Computed values

[DFT (PBEsol)] Sr3PbSe4 (Pm-3m) (remark: doubtful): mixing energy relative to SrSe and PbSe in the Fm-3m structure = 1.191 meV per atom